Ti₃MoCuNi (I4/mmm, No. 139)
functional: DFT-HSE06
cell volume: 349.0 Å³
number of formula units Z: 4

Sc2Mo7Ni (P4/mmm)
functional: DFT-r2SCAN
cell volume: 160.7 Å³
number of atoms in the cell: 10
volume per atom: 16.07 Å³

Sr₂PaP₃ (Fddd, No. 70)
functional: r²SCAN+rVV10
unit cell volume: 2538 Å³
number of formula units Z: 16

Ba₂TaNbO₆ (P4/mmm, No. 123)
functional: DFT-r2SCAN
unit-cell volume (10 atoms): 137.8 Å³

Mg₃₁Pd₂Zr₁₅O₆₄ (P1, No. 1)
functional: DFT-r2SCAN
unit cell volume: 1436 Å³
number of atoms in the cell: 112

Ag₃SBr (silver sulfobromide) (Fmm2, No. 42)
functional: DFT (LDA)
cell volume: 823.9 Å³
number of atoms in the cell: 40
volume per atom: 20.60 Å³

Suzuki-type Li6MgBr8 (Fm-3m)
functional: DFT-r2SCAN
unit cell volume: 1321 Å³
number of atoms in the cell: 60
volume per atom: 22.02 Å³

MgHfAgZn (F4̄3m, No. 216)
functional: BEEF-vdW
conventional cell volume: 296.9 Å³
number of formula units Z: 4